Calculated properties

* monoclinic Sc3InAl3N7 (Cm), zirconium at the scandium position (site 3 of 3), 1 in every 9 substituted: PBEsol energy of substitution 1.07 eV